Cd2GeSiP4 (I-4) | G0W0 from r²SCAN (with r²SCAN's spin-orbit coupling added) | computed lowest direct energy gap at the G0W0 level including spin–orbit interaction 2.20 eV | computed difference between the direct and fundamental band gaps (G0W0+SOC) 0.05 eV
CaMgSe2 (R-3m) | G0W0 from r²SCAN (with r²SCAN's spin-orbit coupling added) | computed lowest direct energy gap at the G0W0 level including spin–orbit interaction 4.41 eV | computed difference between the direct and fundamental band gaps (G0W0+SOC) 0.16 eV
Sc2SnS4 (Pnma) | G0W0 from r²SCAN (with r²SCAN's spin-orbit coupling added) | computed lowest direct energy gap at the G0W0 level including spin–orbit interaction 2.28 eV | computed difference between the direct and fundamental band gaps (G0W0+SOC) 0.32 eV
TlIBr2 (R-3m) | G0W0 from r²SCAN (with r²SCAN's spin-orbit coupling added) | computed lowest direct energy gap at the G0W0 level including spin–orbit interaction 3.64 eV | computed difference between the direct and fundamental band gaps (G0W0+SOC) 0.58 eV
Sb2TeS2 (C2/m) | G0W0 from r²SCAN (with r²SCAN's spin-orbit coupling added) | computed lowest direct energy gap at the G0W0 level including spin–orbit interaction 0.87 eV | computed difference between the direct and fundamental band gaps (G0W0+SOC) 0.12 eV
CsBi2VO6 (P-1) | G0W0 from r²SCAN (with r²SCAN's spin-orbit coupling added) | computed lowest direct energy gap at the G0W0 level including spin–orbit interaction 4.20 eV | computed difference between the direct and fundamental band gaps (G0W0+SOC) 0.27 eV